Simulation summary

1. Cs4Sb2O5 (Cm), neutral O vacancy (3-fold site), 44-atom cell: HSE06 theoretical widest gap near the Fermi level 2.249 eV, theoretical gap between filled and empty levels 2.249 eV
2. Be3V2O8 (beryllium orthovanadate) (C2, #5): r2SCAN net moment 0.0 μB per atom
3. magnesium beryllium telluride MgBe2Te3 (Cc, #9), Mg-site Li (Li_Mg): DD-RSH-CAM transition level above valence band (0/-1) 0.09 eV, transition level below conduction band (0/-1) 3.01 eV
4. Cs2SnI6O18 (R-3, #148): r2SCAN electron mass (in the ab plane) 1.2 m_e, electron mass (along c) 2.3 m_e
5. ZnMgGe2O6 (C2/c, #15): r2SCAN electronic permittivity 3.43, ionic permittivity 6.04, refractive index 1.85, birefringence 0.053, reflectance below the gap 0.089, electronic polarisability 11.8 Å³ per formula unit
6. intermetallic Mg2PdAl6 (P-3m1, #164): r2SCAN resistivity times mean free path along worst axis 15.5 ×10⁻¹⁶ Ω m²
7. intermetallic Ir2Co3Ag (P3m1, #156), (11-20) face, 6.6 Å film: HSE06 net moment 1.2 μB per atom
8. In3Al2As5 (C2/m): PBEsol density of states within about 0.2 eV of the Fermi level 0.479 states/eV per atom
9. ScSbSe2 (C2/m, #12): r2SCAN+rVV10 net moment 0.0 μB per atom
10. intermetallic ScZnSn (P63/mmc, #194): r2SCAN wavelength (dip in reflectance) 490 nm, reflectance (dip in reflectance) 49 %
11. intermetallic LaMgPdCu (R3m, #160): r2SCAN unscreened plasma energy of free electrons 4.64 eV, least unscreened plasma energy over polarisations 3.15 eV, lowest plasmon 10.97 eV, plasmonic quality −ε1/ε2 at 633 nm 0.51, sunlight absorbed by an opaque piece 39 %, daylight through a 10 nm film 39 %
12. zirconium tin sulfide ZrSnS4 (Pmn21, #31): r2SCAN+rVV10 bulk over shear modulus 1.74, longitudinal sound speed 3.92 km/s, transverse sound speed 2.23 km/s, mean sound speed 2.48 km/s, Debye temperature 259 K, minimum lattice thermal conductivity 0.57 W/(m K)
13. Ba3(PO4)2 (R-3m): r2SCAN nearest neighbours (P–O) 1.54 Å, nearest neighbours (Ba–O) 2.65 Å
14. HfNiZnAl (F-43m): r2SCAN absorption of a small sphere in water (400 to 700 nm) 13 μm²/μm³, absorption of a small sphere in water (700 to 1350 nm) 5.3 μm²/μm³
15. intermetallic RhCuAuIn (Pmmm, #47): r2SCAN wavelength (dip in reflectance) 440 nm, reflectance (dip in reflectance) 48 %
16. ordered W0.75Mo0.25Mn2 (P3m1, #156): OFR2 density of states within about 0.4 eV of the Fermi level 1.260 states/eV per atom